## BaLaNSe (#29)
r²SCAN results
volume of the conventional unit cell: 486.6 Å³
number of atoms in the cell: 16

## Cu₃RhAl₄ (#229)
r2SCAN-L results
unit-cell volume (16 atoms): 209.3 Å³

## KMg4AsP2 (R-3m)
r2SCAN+rVV10 results
unit cell volume (hexagonal axes): 566.6 Å³
number of atoms in the cell: 24

## FeCo₁₄Ge (#123)
r²SCAN results
volume of the unit cell (16 atoms): 177.0 Å³